DFT results

We ran DFT (PBEsol) on the point defect Nb_{Ti} in TiCo2NiSi5 (P3m1) (on 1 of 4 sublattice sites) and found that its a is 3.801 angstrom, its lattice parameter c is 9.489 angstrom, its average bond length at the dopant site (10 nearest neighbors) is 2.604 angstrom and its change in cell volume per atom is 0.577 %.